## Y5Mo2O12 [Pmn21]
r2SCAN+U and HSE06 results
largest longitudinal e: 0.23 C/m²
largest longitudinal d: 1.2 pC/N
largest shear d: 2.8 pC/N
size of hydrostatic d: 0.9 pC/N
largest longitudinal g: 7.4 mV m/N
largest thickness coupling k2: 0.1 %